Q: What does DFT-r2SCAN give for C2Ge2TaTi3 in No. 25?
A: The conventional cell volume is 114.3 Å³ and the number of atoms in the cell is 8.

Q: What does PET-OMAD-S (machine-learned potential) give for scheelite-type BaO4W?
A: The conventional cell volume is 396.9 Å³ and the number of formula units Z is 4.

Q: What does DFT-r2SCAN give for Ag3Al4CuLa2 in No. 115?
A: The conventional cell volume is 207.8 Å³ and the number of atoms in the cell is 10.

Q: What does DFT-HSE06 give for C2N4Si in No. 224?
A: The conventional cell volume (14 atoms) is 292.2 Å³.

Q: What does DFT-PBE give for F4Fe in No. 109?
A: The conventional cell volume is 268.4 Å³ and the number of formula units Z is 4.

Q: What does DFT-PBEsol give for Al2Mo5Ru in No. 115?
A: The conventional cell volume (8 atoms) is 117.6 Å³.

Task: estimate the rVV10 result for BrC2NO in No. 2.
Answer: conventional cell volume 184.0 Å³ and number of formula units Z 2

Q: What does DFT-HSE06 give for AuMg3Pt2 in No. 123?
A: The conventional cell volume (Z = 1) is 97.32 Å³.

Q: What does RPBE give for GaSb-I?
A: The conventional cell volume (Z = 4) is 247.4 Å³ and the volume per atom is 30.92 Å³.

Task: estimate the MACE-MPA-0 (machine-learned potential) result for Cu5Ir in P4/mmm.
Answer: conventional cell volume 74.94 Å³ and number of formula units Z 1

Q: What does Stillinger-Weber (force field) give for Cd2Hg5Te7 in No. 160?
A: The conventional cell volume (hexagonal axes, 42 atoms) is 1419 Å³.

Task: estimate the r2SCANh result for Bi2Mg2Sr in No. 164.
Answer: conventional cell volume 159.9 Å³ and number of atoms in the cell 5

Q: What does DFT-r2SCAN give for Pt4Sn12Y in No. 204?
A: The conventional cell volume is 840.8 Å³, the number of atoms in the cell is 34 and the volume per atom is 24.73 Å³.

Task: estimate the PET-MAD-S 1.6 (machine-learned potential) result for CaSnZn in No. 216.
Answer: conventional cell volume 295.7 Å³ and number of atoms in the cell 12

Task: estimate the PET-MAD-S 1.6 (machine-learned potential) result for AuCl3Na4 in No. 221.
Answer: conventional cell volume 186.0 Å³ and number of atoms in the cell 8

Task: estimate the GFN1-xTB (tight binding) result for diamond cubic Sn.
Answer: conventional cell volume 275.4 Å³ and number of atoms in the cell 8

Task: estimate the DFT-HSE06 result for CdZnAl4O8 in R3m.
Answer: conventional cell volume (hexagonal axes) 422.2 Å³ and number of atoms in the cell 42

Task: estimate the EAM (force field) result for Co2NiPd2Pt7 in No. 107.
Answer: conventional cell volume (Z = 2) 333.0 Å³ and volume per atom 13.88 Å³

Q: What does DFT-r2SCAN give for Fe3SiW2 in No. 194?
A: The conventional cell volume is 151.7 Å³, the number of atoms in the cell is 12 and the volume per atom is 12.64 Å³.

Q: What does DFT-PBEsol give for rutile-type O2Si?
A: The conventional cell volume (Z = 2) is 47.20 Å³.

Q: What does DFT-PBEsol give for AuSnZnZr in No. 47?
A: The conventional cell volume is 73.98 Å³ and the number of atoms in the cell is 4.

Q: What does DFT-r2SCAN give for Fe2Li5N4 in No. 23?
A: The conventional cell volume is 210.5 Å³ and the number of formula units Z is 2.

Task: estimate the DFT-HSE06 result for In in No. 139.
Answer: conventional cell volume (2 atoms) 53.13 Å³ and volume per atom 26.57 Å³

Q: What does DFT-PBEsol give for Ba2O4Si in No. 11?
A: The conventional cell volume (14 atoms) is 243.4 Å³.